Calculated properties

Within DFT-HSE06, Ca on Al's site next to a vacancy of Al in α-Al2O3 (R-3c) (remark: Ca_Al–v_Al(-4) may not be converged; Ca_Al–v_Al can rearrange into a lower defect; shallow levels aren't counted) is found to have a lowest stable charge of -4 e.
Within DFT-HSE06, a vacancy of Si next to interstitial F in 4H-SiC (P63mc) (remark: v_Si–F_i can rearrange into a lower defect; shallow levels aren't counted) is found to have a lowest stable charge of -3 e.
A vacancy–O defect pair (v_F–O_F) in fluorite CaF2 was studied in DFT-HSE06 (remark: shallow levels aren't counted), where its lowest stable charge equals -2 e.
Within DFT-HSE06, O on As's site next to O on As's site in zinc-blende GaAs (F-43m) (remark: the host may rearrange around O_As–O_As(0); shallow levels aren't counted) is found to have a lowest stable charge of 0 e.
A missing Hf atom in hafnon (HfSiO4) was studied in DFT-HSE06 (remark: v_Hf(-4) may not be converged; shallow levels aren't counted), where its lowest stable charge equals -4 e.
A Zn–Be defect pair (Zn_Ga–Be_Ga) in β-Ga2O3 (C2/m, monoclinic) was studied in DFT-HSE06 (remark: shallow levels aren't counted), where its lowest stable charge equals -2 e.
Ga on Si's site next to interstitial Na in α-quartz SiO2 (P3221) was studied in DFT-HSE06 (remark: the host may rearrange around Ga_Si–Na_i(-2); Ga_Si–Na_i(-2) may not be converged; some electrons of Ga_Si–Na_i(-2) may be the host's own; shallow levels aren't counted), where its lowest stable charge equals -2 e.
A H–vacancy defect pair (H_i–v_Ti) in anatase (TiO2) was studied in DFT-HSE06 (remark: shallow levels aren't counted), where its lowest stable charge equals -3 e.